{"formula": "tetragonal Mo4Ti3", "sg": "I4/mmm", "xc": "HSEsol", "cell volume [Å³]": 216.9, "number of atoms in the cell": 14, "volume per atom [Å³]": 15.49}
{"formula": "orthorhombic CNTa2Ti2", "sg": "Imm2", "xc": "r2SCAN+SOC", "cell volume (12 atoms) [Å³]": 160.5, "volume per atom [Å³]": 13.38}
{"formula": "SrRu2O6", "sg": "P-31m", "xc": "r²SCAN", "cell volume (Z = 1) [Å³]": 123.8, "volume per atom [Å³]": 13.75}
{"formula": "tetragonal NbPd4Ti5", "sg": "P4/mmm", "xc": "r²SCAN", "cell volume (Z = 1) [Å³]": 160.6}
{"formula": "tetragonal BaHf2S6W2", "sg": "P4/mmm", "xc": "PET-OMAD-S (machine-learned potential)", "cell volume [Å³]": 216.0, "number of atoms in the cell": 11}
{"formula": "hexagonal gadolinium(III) oxide", "sg": "P-3m1", "xc": "r²SCAN", "cell volume [Å³]": 70.99, "number of atoms in the cell": 5, "volume per atom [Å³]": 14.20}
{"formula": "rhombohedral Al3Ga2N4P", "sg": "R3m", "xc": "SevenNet-0 (machine-learned potential)", "cell volume (hexagonal axes, 30 atoms) [Å³]": 379.6}
{"formula": "orthorhombic CsTe3TmZn", "sg": "Cmcm", "xc": "optB88-vdW", "cell volume [Å³]": 850.6, "number of formula units Z": 4, "volume per atom [Å³]": 35.44}
{"formula": "tetragonal BrKO4", "sg": "I4_1/a", "xc": "PET-OMAD-S (machine-learned potential)", "cell volume [Å³]": 398.4, "number of atoms in the cell": 24}
{"formula": "KGaO2", "sg": "Pbca", "xc": "r²SCAN", "cell volume (Z = 16) [Å³]": 964.5}
{"formula": "monoclinic As2BK3", "sg": "C2/c", "xc": "r2SCAN+rVV10", "cell volume [Å³]": 726.7, "number of atoms in the cell": 24}
{"formula": "hexagonal yttrium(III) hydroxide", "sg": "P6_3/m", "xc": "r2SCAN+rVV10", "cell volume [Å³]": 118.7, "number of formula units Z": 2}
{"formula": "monoclinic gallium vanadate", "sg": "P2/c", "xc": "SCAN+rVV10", "cell volume (12 atoms) [Å³]": 114.9}
{"formula": "monoclinic AgCuTe3Ti", "sg": "C2/m", "xc": "HSE06", "cell volume (24 atoms) [Å³]": 603.6}
{"formula": "monoclinic F6LiPbTi", "sg": "Cc", "xc": "r2SCAN+U", "cell volume (36 atoms) [Å³]": 508.0}
{"formula": "tetragonal PdTi4", "sg": "I4/mmm", "xc": "r2SCAN+SOC", "cell volume [Å³]": 164.7, "number of formula units Z": 2}